{"compound": "Ti3Nb", "space_group": "Amm2", "method": "DFT (r2SCAN)", "volume of the unit cell (8 atoms) [Å³]": 139.4}